Ti6FePd (C2/m) | r2SCAN | total spin moment: 0.00 μB/formula unit
Fe3Ni3Si2 (Pmmm) | PBEsol (remark: other calculations of this phase find no net moment) | total spin moment: 6.45 μB/formula unit
Fe3CoPd2Ni6 (P4mm) | TM (remark: another spin order may be lower) | total spin moment: 15.2 μB/formula unit
Sc2Pt3Si5 (Cmc2_1) | r2SCAN | total spin moment: 0.00 μB/formula unit
V4NiP (P4/mcc) | r2SCAN | total spin moment: 1.95 μB/formula unit
Co2RhAl3 (P4/mmm) | PBEsol | total spin moment: 0.18 μB/formula unit
U2OsAl3 (P6_3/mmc) | rVV10 | total spin moment: 4.93 μB/formula unit
NbCo5PtAl (Amm2) | optPBE-vdW (remark: another spin order may be lower) | total spin moment: 4.32 μB/formula unit
Gd2RuB6 (Pbam) | r2SCAN | total spin moment: 14.04 μB/formula unit
Ti3Nb (P6_3/mmc) | r2SCAN | total spin moment: 0.00 μB/formula unit
Sr3Pb3Cu3O8Cl (Pm) | r2SCAN+U+rVV10 | total spin moment: 0.00 μB/formula unit
Ba2(C2O4)(O2) (C2/m) | r2SCAN | total spin moment: 0.00 μB/formula unit
TlTeO2F (Cm) | r2SCAN | total spin moment: 0.00 μB/formula unit
K2AgVS4 (I-42m) | r2SCAN+rVV10 | total spin moment: 0.00 μB/formula unit
CsLi6NbO6 (R-3m) | HSE06 | total spin moment: 0.00 μB/formula unit
Ir5Co7 (P3m1) | AM05 (remark: not the ground state) | total spin moment: 11.60 μB/formula unit
Ca3Au4 (R-3) | r2SCAN | total spin moment: 0.00 μB/formula unit
CrFeZnAl (P4mm) | PBE+rVV10L (remark: another spin order may be lower) | total spin moment: 4.82 μB/formula unit
PrSeF (P4/nmm) | PBEsol (remark: other calculations of this phase find no net moment) | total spin moment: 2.00 μB/formula unit
Co5F14 (P-1) | r2SCAN+U | total spin moment: 3.00 μB/formula unit
MgAs (Pbca) | r2SCAN | total spin moment: 0.00 μB/formula unit
Pd3Au7 (C2/m) | r2SCAN | total spin moment: 0.00 μB/formula unit
Y2AuAlO5 (P-6m2) | r2SCAN | total spin moment: 0.00 μB/formula unit
FeGeAsO (P4/nmm) | r2SCAN+rVV10 | total spin moment: 0.00 μB/formula unit
HfVRu2 (P4/mmm) | PBE | total spin moment: 0.54 μB/formula unit
Mn3Sn (Fm-3m) | r2SCAN (remark: not the ground state) | total spin moment: 11.11 μB/formula unit
MnFe7B4 (Cmm2) | revTPSS (remark: another spin order may be lower) | total spin moment: 14.59 μB/formula unit
Ti7P2S2 (Imm2) | r2SCAN | total spin moment: 0.48 μB/formula unit
HfVS2Se2 (P2/m) | r2SCAN+D3(BJ) (remark: another spin order may be lower) | total spin moment: 1.08 μB/formula unit
1T-CrSe2 | HLE17 | total spin moment: 2.28 μB/formula unit
IrGa3 (P6_3/mmc) | r2SCAN | total spin moment: 0.00 μB/formula unit
PbO (Pnma) | r2SCAN+rVV10 | total spin moment: 0.00 μB/formula unit